DFT results

antifluorite Mg₂Ge; DFT (PBEsol); volume 21.4 Å³ per atom
Ti₄MoIr₃ (space group I4/mmm, No. 139); PBEsol + spin-orbit coupling; resistivity at 300 K (a) 33 μΩ cm; resistivity at 300 K (c) 66 μΩ cm
Fr₂KGaCl₆ (space group Fm-3m, No. 225); r2SCAN+rVV10; electron effective mass 0.59 electron masses
Ca₂(O₂)Cl₂ (space group C2/m, No. 12); r2SCAN+rVV10; formation energy -2.49 eV per atom
YHfRu₂ (space group P4/mmm, No. 123); DFT (r2SCAN); plasma frequency 6.02 eV; rms Fermi velocity 8.18 ×10⁵ m/s; resistivity times mean free path 11.2 ×10⁻¹⁶ Ω m²; lowest plasma frequency 5.89 eV; highest plasma frequency 6.27 eV; resistivity times mean free path along best axis 10.3 ×10⁻¹⁶ Ω m²
Ir3Hf on amorphous ZrO2; r2SCAN with HSE06 band edges (remark: a learned potential made the glass; doubtful); hole barrier 3.472 eV
Ba2TeSe5 (space group Cm), at 300 K; r2SCAN+rVV10; cubic forces at classical thermal displacements percent of harmonic 25; four phonon percent of heat carrying phonons scattering 9; tunnelling percent of conductivity 14
Ba₂Ag₃InSb₄ (space group P-4m2, No. 115); r2SCAN+rVV10; electrons per atom (filled shells, In 5p) 2.1; electrons per atom (filled shells, Sb 5s) 1.7; band centre from the Fermi level (filled shells, Sb 5s) -9.55 eV; electrons per atom (filled shells, Sb 5p) 4.0; band centre from the Fermi level (filled shells, Sb 5p) -2.96 eV